First-principles data

orthorhombic Zn6AgPt5 (Cmmm, no. 65) | DFT (PBEsol) | volume of the conventional unit cell (24 atoms): 338.9 Å³
hexagonal Bi3CuCa5 (P63/mcm, no. 193) | r2SCAN+rVV10 | cell volume V (18 atoms): 520.4 Å³
monoclinic C4H7BrAtNS2 (Cc, no. 9) | PET-MAD-S 1.6 (machine-learned potential) | conventional cell volume (64 atoms): 976.8 Å³
monoclinic MgCu3S8 (C2/m, no. 12) | DFT (r2SCAN) | unit-cell volume: 410.6 Å³ | number of atoms in the cell: 24
CsErZnTe3 (Cmcm) | vdW-DF2 | volume of the unit cell (24 atoms): 942.0 Å³
orthorhombic Pt2Ti2Mg (Immm, no. 71) | DFT (PBEsol) | unit cell volume: 165.5 Å³ | number of atoms in the cell: 10 | volume per atom: 16.55 Å³
hexagonal tungsten monocarbide | vdW-DF2 | volume of the unit cell: 22.22 Å³ | number of formula units Z: 1
orthorhombic Cd2Sr3O5 (Immm, no. 71) | MACE-MPA-0 (machine-learned potential) | unit cell volume (Z = 2): 333.1 Å³
orthorhombic SnMgPAs (I212121, no. 24) | WC | volume of the conventional unit cell (16 atoms): 417.3 Å³
monoclinic PdMoNa2As2 (P21/m, no. 11) | DFT (r2SCAN) | volume of the unit cell: 237.7 Å³ | number of formula units Z: 2 | volume per atom: 19.81 Å³
orthorhombic Al5NaGe (Amm2, no. 38) | r2SCAN+rVV10 | unit cell volume (Z = 2): 263.1 Å³
monoclinic Ta2Y4Ge3C3 (C2/c, no. 15) | DFT (r2SCAN) | volume of the unit cell (Z = 4): 855.4 Å³
Zn6S5Te (P3m1) | Stillinger-Weber (force field) | unit cell volume: 257.9 Å³ | number of formula units Z: 1 | volume per atom: 21.49 Å³
InVCl3 (P63/mmc) | r2SCAN+rVV10 | cell volume (Z = 2): 240.3 Å³ | volume per atom: 24.03 Å³
monoclinic Zr6B3N2 (C2/m, no. 12) | DFT (r2SCAN) | volume of the conventional unit cell (Z = 2): 326.4 Å³
Y2Fe2O3S3 (P-4m2) | CHGNet 0.3.0 (machine-learned potential) | cell volume: 170.4 Å³ | number of atoms in the cell: 10
α-Cr2Ti | OFR2 | cell volume (24 atoms): 310.8 Å³
tetragonal ZnCdTe2 (I-42d, no. 122) | DFT (LDA) | conventional cell volume (16 atoms): 478.2 Å³
orthorhombic Au2NaRbO4 (Cmmm, no. 65) | r2SCAN+rVV10 | unit-cell volume: 274.1 Å³ | number of formula units Z: 2 | volume per atom: 17.13 Å³
hercynite (iron(II) aluminate) | DFT (PBEsol) | volume of the conventional unit cell: 537.0 Å³ | number of formula units Z: 8
triclinic Ni8Pt2Fe5Mn (P1, no. 1) | MACE-MPA-0 (machine-learned potential) | cell volume: 192.9 Å³ | number of atoms in the cell: 16
orthorhombic Hg4SeTeS2 (Pmm2, no. 25) | PET-OMat-S (machine-learned potential) | unit-cell volume: 242.3 Å³ | number of formula units Z: 1
orthorhombic Al11Ga (Amm2, no. 38) | PET-MAD-S 1.6 (machine-learned potential) | volume of the unit cell (24 atoms): 385.2 Å³
triclinic CuCoP4 (P-1, no. 2) | DFT (PBE) | volume of the unit cell: 87.96 Å³ | number of atoms in the cell: 6